Calculated properties

When Cu₂CeTlCl₈ [Cmmm, No. 65] is calculated with r2SCAN+U, the energy above hull is 135 meV/atom and the density is 3.59 g/cm³.
We ran r2SCAN+rVV10 on TcMgCl₆ [C2/m, No. 12] and found that its energy above hull is 37 meV/atom, its cohesive energy is 3.49 eV/atom and its density is 3.00 g/cm³.
When VCd₂Tl₃F₉ [P3̄m1, No. 164] is calculated with r2SCAN+U, the energy above hull is 23 meV/atom, the density is 7.21 g/cm³ and the formation energy with spin-orbit coupling is -2.338 eV/atom.
When TlV2SbO8 [Pnma] is calculated with r2SCAN, the energy above hull is 0.0 meV/atom, the cohesive energy is 5.13 eV/atom, the density is 5.10 g/cm³ and the formation energy with spin-orbit coupling is -2.052 eV/atom.